Simulation summary

Compound	Space group	Theory	Result
Ag2MgSb	P4/mmm	r2SCAN	interband ε2 (3 eV) 13; interband ε2 (5 eV) 5.2
NbRuSi	Pnma	r2SCAN	interband ε2 (3 eV) 20; interband ε2 (5 eV) 9.9
AgRuScZr	P4mm	r2SCAN	interband ε2 (3 eV) 13; interband ε2 (5 eV) 8.1
As4La3Ni4	Immm	r2SCAN	interband ε2 (0.5 eV) 47; interband ε2 (0.75 eV) 37; interband ε2 (1 eV) 22; interband ε2 (1.25 eV) 21; interband ε2 (1.5 eV) 20; interband ε2 (2 eV) 13